First-principles data

With r²SCAN, we obtain for Y2Ru3Ga9 [Cmcm] a maximum zone-center phonon frequency without the nonanalytic correction of 244 1/cm, a wavenumber of the softest optical phonon of 70 1/cm and a frequency ω for in-phase motion of yttrium and its periodic copies of 144.8 1/cm.